Simulation summary

When AlGaSb₂(110) with a Ti₂Ga₃ overlayer is calculated with r2SCAN, the interface energy is 1.02 J/m².
We ran r2SCAN on alpha-Na₂PtO₃ (at 300 K) and found that its lattice thermal conductivity (a) is 13 W/(m K), its lattice thermal conductivity (b) is 13 W/(m K) and its lattice thermal conductivity (c) is 4.5 W/(m K).
We ran HSE06 on the (102) surface of MnGa₂S₄ (#82) (MnGa₂S₄-terminated, with MnGa₂S₄ beneath, from the bulk band edges) and found that its surface ionization energy is 7.16 eV.
When MgSbH (P2/m) is calculated with r2SCAN, the states at Fermi level with spin-orbit coupling is 0.16 per eV per atom.